Simulation summary

r²SCAN gives cubic ScTaFeRu in No. 216 an interband ε2 (0.5 eV) of 77, an interband ε2 (0.75 eV) of 47, an interband ε2 (1 eV) of 34, an interband ε2 (1.25 eV) of 28, an interband ε2 (1.5 eV) of 25 and an interband ε2 (2 eV) of 23.
r²SCAN gives tetragonal Nb₃Ir₄Ga in No. 123 an interband ε2 (3 eV) of 24 and an interband ε2 (5 eV) of 14.
r²SCAN predicts that orthorhombic Pb₂CdPtO₆ in No. 65 has an interband ε2 (3 eV) of 3.7 and an interband ε2 (5 eV) of 4.4.
r²SCAN gives orthorhombic Sr₂RhPdGa₄ in No. 38 an interband ε2 (0.5 eV) of 65, an interband ε2 (0.75 eV) of 40, an interband ε2 (1 eV) of 32, an interband ε2 (1.25 eV) of 25, an interband ε2 (1.5 eV) of 20 and an interband ε2 (2 eV) of 9.3.
r²SCAN predicts that hexagonal HoCuAl in No. 189 has an interband ε2 (0.5 eV) of 47, an interband ε2 (0.75 eV) of 37, an interband ε2 (1 eV) of 31, an interband ε2 (1.25 eV) of 24, an interband ε2 (1.5 eV) of 25 and an interband ε2 (2 eV) of 18.
r²SCAN predicts that CaY3S4 in Pmmm has an interband ε2 (0.5 eV) of 2.1, an interband ε2 (0.75 eV) of 23, an interband ε2 (1 eV) of 27, an interband ε2 (1.25 eV) of 9.1, an interband ε2 (1.5 eV) of 4.8 and an interband ε2 (2 eV) of 1.9.
r²SCAN predicts that MgPd5S in P4/mmm has an interband ε2 (3 eV) of 12 and an interband ε2 (5 eV) of 5.4.
r²SCAN gives cubic Ni₄AgIn in No. 216 an interband ε2 (3 eV) of 7.6 and an interband ε2 (5 eV) of 4.6.